First-principles data

Formula; Space group; System; Functional; Remark; Cleavage energy [J/m2]
MgTe; R-3m; sheet, 2 layers; r2SCAN+D3(BJ); -; 0.22
Cl4NaOOs; #12; two-dimensional structure, 2-layer stack; r2SCAN+D3(BJ); doubtful; 0.25
NbPtS8Sn2; #10; two-dimensional structure, layer number N = 1; r2SCAN+D3(BJ); -; 0.33
S8Sn3Ti; #10; two-dimensional structure, layer number N = 1; HSE06+D3; -; 0.22
ordered GaTe0.5S0.5; #186; two-dimensional structure, 4-layer stack; PET-OMat-S+D3(BJ) (machine-learned potential); -; 0.32
GeTaTe4; #36; two-dimensional structure, 2-layer stack; r2SCAN+D3(BJ); -; 0.40
InSbS2Se; P21/m; sheet, 2 layers; HSE06+D3; -; 0.35
GeSeTe; #25; two-dimensional structure, 2-layer stack; rVV10; -; 0.48